Compound & Symmetry & Method & Result \\
\hline
Cd1 Ge1 Li2 S4 & I$\bar{4}$ & r2SCAN meta-GGA & unit cell volume (16 atoms) 343.8 Å³ \\
double perovskite Cs$_2$CuBiBr$_6$ & - & r2SCAN meta-GGA & unit cell volume 1349 Å³; number of formula units Z 4; volume per atom 33.72 Å³ \\
TlCuHfS3 & Cmcm & r2SCAN meta-GGA & unit cell volume (24 atoms) 515.1 Å³ \\
CdI2-type SiS2 & P-3m1 & r²SCAN+D3(BJ) & unit cell volume (Z = 1) 54.15 Å³; volume per atom 18.05 Å³ \\
TlGdSe2 & P63/mmc & r2SCAN meta-GGA & unit cell volume (Z = 2) 237.9 Å³ \\
Ag1 Cs2 I6 In1 & Fm$\bar{3}$m & DFT (PBEsol) & unit cell volume 1609 Å³; number of formula units Z 4 \\
Hg1 S1 Sn1 Te1 & P2/m & r2SCAN meta-GGA & unit cell volume (Z = 2) 210.0 Å³ \\
Cs1 Cu3 S2 & P$\bar{3}$m1 & r²SCAN+rVV10 & unit cell volume 157.3 Å³; number of atoms in the cell 6 \\